Computed values

orthorhombic Cu5 Ga4 Sr2 (Fmmm) was studied in DFT-r2SCAN, where its distance to the convex hull equals 73 meV per atom, its E_coh per atom equals 3.38 eV/atom, its total DOS at the Fermi energy equals 0.38 per eV per atom, its unrenormalised electronic heat capacity coefficient equals 9.9 mJ/(mol K²) and its mass per unit volume equals 6.33 g/cc.

Within r2SCAN+rVV10, monoclinic Nb2 Te6 W1 (C2/m) is found to have a distance to the convex hull of 44 meV per atom, an E_coh per atom of 4.47 eV/atom, a total DOS at the Fermi energy of 0.30 per eV per atom, an unrenormalised electronic heat capacity coefficient of 6.39 mJ/(mol K²), a mass per unit volume of 7.80 g/cc and an E_form (SOC) of -0.350 eV/atom.

tetragonal Br2 Cl5 Cu2 Rb3 (I4/mmm) was studied in r2SCAN+rVV10, where its distance to the convex hull equals 17 meV per atom, its E_coh per atom equals 3.17 eV/atom, its total DOS at the Fermi energy equals 0.20 per eV per atom, its unrenormalised electronic heat capacity coefficient equals 5.8 mJ/(mol K²) and its mass per unit volume equals 3.87 g/cc.

Within DFT-r2SCAN, CaRh2In2 (P4/mbm) is found to have a distance to the convex hull of 63 meV per atom, an E_coh per atom of 4.07 eV/atom, a total DOS at the Fermi energy of 0.34 per eV per atom, an unrenormalised electronic heat capacity coefficient of 4.00 mJ/(mol K²) and a mass per unit volume of 8.29 g/cc.

Within DFT-r2SCAN, monoclinic As1 Sc5 Se5 (C2/m) is found to have a distance to the convex hull of 0.0 meV per atom, an E_coh per atom of 5.14 eV/atom, a total DOS at the Fermi energy of 0.34 per eV per atom, an unrenormalised electronic heat capacity coefficient of 8.8 mJ/(mol K²) and a mass per unit volume of 4.78 g/cc.

tetragonal Au1 Hf2 Mn1 (P4/mmm) was studied in DFT-r2SCAN, where its distance to the convex hull equals 91 meV per atom, its E_coh per atom equals 5.14 eV/atom, its total DOS at the Fermi energy equals 0.58 per eV per atom, its unrenormalised electronic heat capacity coefficient equals 5.48 mJ/(mol K²), its mass per unit volume equals 13.66 g/cc and its E_form (SOC) equals -0.321 eV/atom.

Sr3CaNi2 (C2/m) was studied in r2SCAN+rVV10, where its distance to the convex hull equals 62 meV per atom, its E_coh per atom equals 2.97 eV/atom, its total DOS at the Fermi energy equals 0.54 per eV per atom, its unrenormalised electronic heat capacity coefficient equals 7.68 mJ/(mol K²) and its mass per unit volume equals 3.39 g/cc.

Within DFT-r2SCAN, tetragonal In1 Mn1 Pd2 (P4/mmm) is found to have a distance to the convex hull of 25 meV per atom, an E_coh per atom of 3.99 eV/atom, a total DOS at the Fermi energy of 0.37 per eV per atom, an unrenormalised electronic heat capacity coefficient of 3.52 mJ/(mol K²) and a mass per unit volume of 9.76 g/cc.

Within DFT-r2SCAN, Nb5Rh6Pd (Immm) is found to have a distance to the convex hull of 39 meV per atom, an E_coh per atom of 6.18 eV/atom, a total DOS at the Fermi energy of 0.89 per eV per atom, an unrenormalised electronic heat capacity coefficient of 25.1 mJ/(mol K²) and a mass per unit volume of 10.71 g/cc.

tetragonal Ag3 Zn2 (I4/mmm) was studied in DFT-r2SCAN, where its distance to the convex hull equals 14 meV per atom, its E_coh per atom equals 2.34 eV/atom, its total DOS at the Fermi energy equals 0.26 per eV per atom, its unrenormalised electronic heat capacity coefficient equals 3.05 mJ/(mol K²) and its mass per unit volume equals 9.50 g/cc.

Within DFT-r2SCAN, cubic Eu1 Tl3 (Pm-3m) is found to have a distance to the convex hull of 0.0 meV per atom, an E_coh per atom of 2.45 eV/atom, a total DOS at the Fermi energy of 0.75 per eV per atom, an unrenormalised electronic heat capacity coefficient of 7.04 mJ/(mol K²), a mass per unit volume of 11.13 g/cc and an E_form (SOC) of -0.387 eV/atom.

Within DFT-r2SCAN, orthorhombic Ba2 Pd4 Si3 (Cmce) is found to have a distance to the convex hull of 213 meV per atom, an E_coh per atom of 4.39 eV/atom, a total DOS at the Fermi energy of 0.45 per eV per atom, an unrenormalised electronic heat capacity coefficient of 9.45 mJ/(mol K²) and a mass per unit volume of 7.18 g/cc.

Within DFT-r2SCAN, Ta5Mo4Rh (P4/mmm) is found to have a distance to the convex hull of 31 meV per atom, an E_coh per atom of 7.04 eV/atom, a total DOS at the Fermi energy of 0.53 per eV per atom, an unrenormalised electronic heat capacity coefficient of 12.5 mJ/(mol K²), a mass per unit volume of 13.99 g/cc and an E_form (SOC) of -0.278 eV/atom.

Within DFT-r2SCAN, CaRuSi3 (I4mm) is found to have a distance to the convex hull of 92 meV per atom, an E_coh per atom of 4.97 eV/atom, a total DOS at the Fermi energy of 0.39 per eV per atom, an unrenormalised electronic heat capacity coefficient of 4.55 mJ/(mol K²) and a mass per unit volume of 4.36 g/cc.

Y4Fe4Co12B3C (P-6m2) was studied in DFT-r2SCAN, where its distance to the convex hull equals 106 meV per atom, its E_coh per atom equals 5.13 eV/atom, its total DOS at the Fermi energy equals 0.81 per eV per atom, its unrenormalised electronic heat capacity coefficient equals 46.1 mJ/(mol K²) and its mass per unit volume equals 7.38 g/cc.

Within DFT-r2SCAN, orthorhombic Mg1 Y1 Zn5 (Pnma) is found to have a distance to the convex hull of 0.0 meV per atom, an E_coh per atom of 2.20 eV/atom, a total DOS at the Fermi energy of 0.34 per eV per atom, an unrenormalised electronic heat capacity coefficient of 5.60 mJ/(mol K²) and a mass per unit volume of 6.16 g/cc.

orthorhombic Ni2 Sn1 Ti2 (Cmmm) was studied in DFT-r2SCAN, where its distance to the convex hull equals 102 meV per atom, its E_coh per atom equals 4.79 eV/atom, its total DOS at the Fermi energy equals 0.55 per eV per atom, its unrenormalised electronic heat capacity coefficient equals 6.55 mJ/(mol K²), its mass per unit volume equals 7.19 g/cc and its E_form (SOC) equals -0.407 eV/atom.

Within DFT-r2SCAN, orthorhombic Ga2 Mg3 Sr1 (Immm) is found to have a distance to the convex hull of 61 meV per atom, an E_coh per atom of 2.37 eV/atom, a total DOS at the Fermi energy of 0.31 per eV per atom, an unrenormalised electronic heat capacity coefficient of 4.44 mJ/(mol K²) and a mass per unit volume of 3.45 g/cc.

hexagonal Cu1 P2 Pt1 Sr2 (P-6m2) was studied in DFT-r2SCAN, where its distance to the convex hull equals 8 meV per atom, its E_coh per atom equals 4.42 eV/atom, its total DOS at the Fermi energy equals 0.25 per eV per atom, its unrenormalised electronic heat capacity coefficient equals 3.60 mJ/(mol K²), its mass per unit volume equals 6.41 g/cc and its E_form (SOC) equals -1.091 eV/atom.

Within DFT-r2SCAN, orthorhombic C2 Ti4 Zn1 (Cmcm) is found to have a distance to the convex hull of 41 meV per atom, an E_coh per atom of 5.74 eV/atom, a total DOS at the Fermi energy of 0.47 per eV per atom, an unrenormalised electronic heat capacity coefficient of 7.77 mJ/(mol K²) and a mass per unit volume of 5.15 g/cc.

rhombohedral K8 Tl11 (R-3c) was studied in DFT-r2SCAN, where its distance to the convex hull equals 0.0 meV per atom, its E_coh per atom equals 1.76 eV/atom, its total DOS at the Fermi energy equals 0.32 per eV per atom, its unrenormalised electronic heat capacity coefficient equals 14.2 mJ/(mol K²), its mass per unit volume equals 5.67 g/cc and its E_form (SOC) equals -0.237 eV/atom.

Within DFT-r2SCAN, hexagonal Au1 C2 Hf4 In1 (P-6m2) is found to have a distance to the convex hull of 55 meV per atom, an E_coh per atom of 6.60 eV/atom, a total DOS at the Fermi energy of 0.62 per eV per atom, an unrenormalised electronic heat capacity coefficient of 11.60 mJ/(mol K²), a mass per unit volume of 12.83 g/cc and an E_form (SOC) of -0.802 eV/atom.

orthorhombic C2 Nb4 Pt1 (Cmcm) was studied in DFT-r2SCAN, where its distance to the convex hull equals 34 meV per atom, its E_coh per atom equals 7.30 eV/atom, its total DOS at the Fermi energy equals 0.43 per eV per atom, its unrenormalised electronic heat capacity coefficient equals 7.07 mJ/(mol K²), its mass per unit volume equals 9.86 g/cc and its E_form (SOC) equals -0.634 eV/atom.

Within DFT-r2SCAN, monoclinic nickel digermanide (NiGe2) (C2/m) is found to have a distance to the convex hull of 150 meV per atom, an E_coh per atom of 4.16 eV/atom, a total DOS at the Fermi energy of 0.30 per eV per atom, an unrenormalised electronic heat capacity coefficient of 2.13 mJ/(mol K²) and a mass per unit volume of 7.52 g/cc.